DFT results

With r²SCAN+rVV10 with HSE06 band edges, we obtain for R-3m Pt3Te4(0001) on Pmn21 Cu2CdSiS4(110) (remark: this method failed a lab check: a barrier's change between two metals on one substrate) an electron barrier of 1.61 eV and a hole barrier of 0.75 eV.
Calculations on fcc Cu (111)/trigonal Nd₂O₂S (0001) with r²SCAN+rVV10 with HSE06 band edges (remark: this method failed a lab check: a barrier's change between two metals on one substrate; 4f levels left out) yield an electron barrier of 1.55 eV and a hole barrier of 2.34 eV.
Calculations on B2 VTc (100)/orthorhombic Al₄CO₄ (010) with r²SCAN+rVV10 with HSE06 band edges (remark: this method failed a lab check: a barrier's change between two metals on one substrate) yield an electron barrier of 1.86 eV and a hole barrier of 3.34 eV.
With r²SCAN with HSE06 band edges, we obtain for a film of Al on AlGaN₂ (0001̄) (remark: this method failed its lab check) an electron barrier of 1.24 eV and a hole barrier of 2.94 eV.
Calculations on a film of Pt₃Sn (111) on SrO (001) with r²SCAN+rVV10 with HSE06 band edges yield an electron barrier of 2.14 eV.
With r²SCAN+rVV10 with HSE06 band edges, we obtain for monoclinic NbTe₂ (101̄)/orthorhombic BaI₂ (101) (remark: this method failed a lab check: a barrier's change between two metals on one substrate) an electron barrier of 2.48 eV and a hole barrier of 1.41 eV.
With r²SCAN+rVV10 with HSE06 band edges, we obtain for a film of Cu (111) on corundum-structured In₂O₃ (112̄0) an electron barrier of -0.46 eV.
Calculations on In(101) on SnO2(101) (rutile structure) with r²SCAN+rVV10 with HSE06 band edges yield an electron barrier of -0.09 eV.